| compound | symmetry | system | method | remark | result |
|---|---|---|---|---|---|
| melt-quenched amorphous Si$_4$N$_2$O$_5$ | - | F incorporated on the O site (F$_{O}$) | hybrid DFT (HSE06) | this method missed its lab check in oxides; a learned potential made the glass; HSE06 spreads holes too much in silica; only 2 of 6 sites gave a value | site-to-site standard deviation of the vertical transition level (+1 → 0) relative to the valence band maximum 0.77 eV |
| Fe$_6$MnGe | P$\bar{6}$m2 | uniaxially strained by +2.4% along [11$\bar{2}$0] | DFT (r2SCAN) | - | spin polarization around the Fermi energy -45.05 %; largest local magnetic moment (spin contribution) 3.361 Bohr magnetons; strain energy E$_s$ -69.15 meV/atom; longitudinal stress in uniaxial tension (+) or compression (−) -4.658 GPa |